Crystal & Space group & Method & Remark & Result \\
\hline
K3 Nb1 S3 Te1 & Pnma, no. 62 & r2SCAN+rVV10 & - & total spin moment per formula unit 0.00 μB \\
La3Ti2FeO9 & P4/mmm & HSE06 & doubtful; another spin order may be lower & net moment per formula unit 0.99 μB \\
In1 K1 Te2 & I4/mcm, no. 140 & r2SCAN+rVV10 & - & magnetic moment per formula unit 0.00 μB \\
La1 N7 Sm2 Th4 & R-3m, no. 166 & r2SCAN & 4f moments left out & net magnetic moment per formula unit 0.00 μB \\
In4 V1 & Im-3m, no. 229 & LDA & - & net magnetic moment per formula unit 0.40 μB \\
La1 Ni2 O6 Sb1 & P63/m, no. 176 & r2SCAN+rVV10 & - & total magnetic moment per formula unit 0.00 μB \\
NaSr4AuS4 & Cmcm & r2SCAN & - & magnetic moment 0.00 μB/formula unit \\
H2 Mg1 & Pbca, no. 61 & r2SCAN & - & total magnetic moment 0.00 μB/formula unit \\